r2SCAN + spin-orbit coupling predicts that Cs2RbOCl in Cmcm has a spin-splitting energy ΔE (VB) of 0.00 meV, a spin-splitting coefficient αVB of 0.00 eV Å, a conduction-electron spin splitting of 0.00 meV and a conduction-band spin-splitting coefficient α of 0.00 eV Å.